Simulation summary

According to PBEsol, cubic Cd<sub>4</sub>Se<sub>3</sub>S (P-43m) (temperature: 300) has a κ<sub>L</sub> along the c axis at room temperature from the phonon BTE with PBEsol of 6.90 W m-1 K-1.